First-principles data

| crystal | space group | theory | result |
|---|---|---|---|
| Pb3S2Se | Immm, no. 71 | rSCAN | conventional cell volume (12 atoms) 327.9 Å³ |
| CaNiSi2 | Cmcm, no. 63 | r²SCAN | volume of the conventional unit cell 266.7 Å³; number of atoms in the cell 16 |
| NbPd2Ti | Pmmm, no. 47 | r²SCAN | unit cell volume (4 atoms) 63.00 Å³; volume per atom 15.75 Å³ |
| CoNiPt2 | P4/mmm, no. 123 | GGA-PBEsol | unit cell volume (Z = 1) 51.69 Å³ |
| TaV2B6 | R-3m | PET-OMAD-S (machine-learned potential) | unit cell volume (hexagonal axes) 221.3 Å³; number of formula units Z 3 |
| CoF8Mg3 | C2/m, no. 12 | r²SCAN | volume of the conventional unit cell (24 atoms) 262.6 Å³ |
| ordered Ge0.25Si0.75 | P-4m2, no. 115 | r²SCAN | unit-cell volume 82.88 Å³; number of atoms in the cell 4 |
| wurtzite cadmium monosulfide | - | DFT-LDA | conventional cell volume (4 atoms) 96.75 Å³; volume per atom 24.19 Å³ |
| MgLa2Zn | P4/mmm | MACE-MPA-0 (machine-learned potential) | cell volume V 115.4 Å³; number of formula units Z 1 |
| Cs2SnF6 (cesium hexafluorostannate(IV)) | P-3m1, no. 164 | PET-MAD-S 1.6 (machine-learned potential) | unit cell volume 172.1 Å³; number of atoms in the cell 9; volume per atom 19.12 Å³ |
| HfN4Ti2V | R3m, no. 160 | GGA-PBEsol | unit cell volume (hexagonal axes, 24 atoms) 231.0 Å³; volume per atom 9.623 Å³ |
| Mg4YPt2 | P42/mnm | r²SCAN | volume of the unit cell (14 atoms) 280.5 Å³; volume per atom 20.04 Å³ |